Sc2FeC2 (C2/m) | r2SCAN | mean atomic volume 13.4 Å3/atom
Nb3Mo3RuCu (Pmm2) | PET-OMat-S (machine-learned potential) | mean atomic volume 16.1 Å3/atom
Cs4NaPbNS3 (#2) | r2SCAN | mean atomic volume 40.5 Å3/atom
NaBeScTe3 (Cmcm) | r²SCAN+rVV10 | mean atomic volume 26.8 Å3/atom